Simulation summary

Compound; Space group; Case; Method; Static-limit frequency of the softest q = 0 optical phonon at 300 K from SCPH with a machine-learned force field [1/cm]
Sr2Y2P3H; R-3m; temperature: 300; PET-OMat, anharmonic (SCPH), static frequency at 300 K, on a structure that the potential relaxed and DFT didn't; 55
SrAlSbTe; P3m1; temperature: 300; PET-OMAD, anharmonic (SCPH), static frequency at 300 K, on a structure that the potential relaxed and DFT didn't; 52
monoclinic GaAlO3; C2/m; temperature: 300; PET-MAD, anharmonic (SCPH), static frequency at 300 K, on a structure that the potential relaxed and DFT didn't; 120
galena (PbS); Fm-3m; temperature: 300; PET-MAD, anharmonic (SCPH), static frequency at 300 K, on a structure that the potential relaxed and DFT didn't; 82
sodium lutetium tungsten oxide Na5LuW4O16; C2/m; temperature: 300; PET-MAD, anharmonic (SCPH), static frequency at 300 K, on a structure that the potential relaxed and DFT didn't; 44
BeZnPBr; I212121; temperature: 300; PET-MAD, anharmonic (SCPH), static frequency at 300 K, on a structure that the potential relaxed and DFT didn't; -87